DFT results

r2SCAN gives trigonal Ga2Al4O9 (space group No. 165) (300 K) a median phonon mean free path for heat conduction of 82 nm, a median heat-carrier speed of 5.1 km s⁻¹ and a median lifetime of heat-carrying phonons of 16 ps.
PET-OMat-S (machine-learned potential) predicts that hexagonal AgCuIn2 (space group No. 187) has an average volume per atom of 20 Å3/atom.
r2SCAN predicts that Na_Sn-F_O in α-SnO has an E_bind (F_O• + Na_Sn′ ⇌ (F_O-Na_Sn)×, > 0 is attractive) of 0.55 eV.
r2SCAN gives rhombohedral SrCa2Cu2Si2 (space group No. 166) a first-neighbor distance r(Cu–Si) of 2.49 Å, a first-neighbor distance r(Ca–Si) of 2.91 Å and a first-neighbor distance r(Sr–Cu) of 3.32 Å.
r2SCAN predicts that cubic MgWFe4 (space group No. 216) has a C11 of 256 GPa, a C12 of 102 GPa and a C44 of 113 GPa.
r2SCAN+rVV10 predicts that monoclinic MgSn2Bi (space group No. 11) has an interband ε2 at 0.5 eV of 69, an interband ε2 at 0.75 eV of 59, an interband ε2 at 1 eV of 56, an interband ε2 at 1.25 eV of 50, an interband ε2 at 1.5 eV of 55 and an interband ε2 at 2 eV of 31.
r2SCAN gives trigonal ScMg2Rh3 (space group No. 164) a ħω_ph at 50% of cumulative ρ(77 K) of 15 meV.
r2SCAN+rVV10 with HSE06 band edges predicts that V_S in tetragonal Ga2TeS4 (space group No. 87) has a zero-phonon line for electron capture in charge state 0 of 1.72 eV, a lattice reorganization energy λ (e⁻ capture, initial q = 0) of 1.31 eV, an average phonon energy ⟨ħω⟩ for electron trapping at a defect of charge 0 of 23 meV, a lower limit of the Huang-Rhys parameter for electron capture at q = 0 of 57.9 and a configuration-coordinate crossing-point barrier for electron capture by the 0 charge state of 0.03 eV.
r2SCAN predicts that tetragonal Zr2CoCu (space group No. 123) has a principal component of the electric field gradient at the zirconium site of 0.25 ×10²¹ V/m², an EFG asymmetry parameter η at the Zr site of 0.00, a Zr NQCC (absolute value) of 1.07 MHz, a highest Zr NQR frequency of 0.320 MHz, a principal component of the electric field gradient at the cobalt site of -0.50 ×10²¹ V/m² and an EFG asymmetry parameter η at the Co site of 0.00.
r2SCAN gives trigonal Li2Nb2SeS3 (space group No. 156) a mean on-site force constant Φii of Li of 32 N/m, a mean on-site force constant Φii of Nb of 305 N/m, a mean on-site force constant Φii of Se of 176 N/m and a mean on-site force constant Φii of S of 172 N/m.
r2SCAN predicts that rhombohedral CaGa2As2O7 (space group No. 155) has an optical permittivity ε_opt of 3.18, an ionic dielectric constant of 6.31, a refr. index of 1.78, a refractive index anisotropy (Δn) of 0.115, a reflectance R (hν < Eg) of 0.079 and an electronic polarizability αe of 18.3 Å³ per formula unit.
r2SCAN predicts that Mg2Ni9P3 (space group C2/c) has a ħω_p of 2.36 eV, an rms band velocity at the Fermi level of 2.09 ×10⁵ m/s, a ρλ of 20.3 ×10⁻¹⁶ Ω m², a minimum plasma frequency of 1.89 eV, a max. plasma freq. of 2.73 eV and a best-axis ρλ of 16.2 ×10⁻¹⁶ Ω m².
r2SCAN gives KLaGeS4 (space group P21) (remark: signs depend on the cell's orientation) a SHG tensor component d22 of 5.90 pm/V, a SHG tensor component d16 of -2.40 pm/V, a SHG tensor component d23 of -1.54 pm/V and a SHG tensor component d14 of -0.04 pm/V.
EAM (force field) predicts that rhombohedral Pt2Au3 (space group No. 166) (under biaxial strain of +2% in the (0001) plane) has a min. optical phonon freq. at Γ (imag. as negative) of 30.61 cm-1.
r2SCAN gives monoclinic Li2Nb2SeS5 (space group No. 8) an average volume per atom of 18 Å3/atom.
r2SCAN gives tetragonal Ti8Sn (space group No. 139) an incompressibility of 111 GPa.